Computed values

We ran DFT-HSE06 on InLaSi2 [P-3m1, #164] and found that its lowest zone-center optical phonon frequency (negative if imaginary) is 61.00 cm^-1.

We ran DFT-PBEsol on AlK2H5 [P4/mmm, #123] and found that its lowest zone-center optical phonon frequency (negative if imaginary) is 101.7 cm^-1.

We ran DFT (LDA) on Rb2CsI3 [P-3m1, #164] and found that its lowest zone-center optical phonon frequency (negative if imaginary) is 43.77 cm^-1.

When CuLiV4C2 [P-6m2, #187] is calculated with DFT-PBEsol, the lowest zone-center optical phonon frequency (negative if imaginary) is 45.52 cm^-1, the phonon-limited basal-plane resistivity at room temperature is 50.68 micro-ohm cm, the c-axis resistivity due to electron-phonon scattering at room temperature is 54.06 micro-ohm cm, the dimensionless electron–phonon coupling λel-ph is 0.616 and the electron MFP at room temperature is 2.628 nm.

We ran DFT-PBEsol on Mg3Zn3SeTe5 [P3m1] and found that its lowest zone-center optical phonon frequency (negative if imaginary) is 20.72 cm^-1, its orientation-averaged phonon thermal conductivity at room temperature is 3.701 W/(m K), its κ_lat ⊥ c at room temperature is 4.242 W/(m K) and its isotropic average of the lattice thermal conductivity tensor at room temperature in the absence of isotopic disorder is 3.789 W/(m K).

When InAuNi2 [P4/mmm, #123] is calculated with rev-vdW-DF2, the lowest zone-center optical phonon frequency (negative if imaginary) is 95.47 cm^-1.

When PtAl [P4/mmm, #123] is calculated with AM05, the lowest zone-center optical phonon frequency (negative if imaginary) is 230.7 cm^-1.

When Be6CdS7 [R3m, #160] is calculated with DFT-PBEsol, the lowest zone-center optical phonon frequency (negative if imaginary) is 43.40 cm^-1, the average electronic part of the relative permittivity is 5.617, the long-wavelength index of refraction (isotropic average) is 2.370 and the birefringence (ne − no) is 0.061.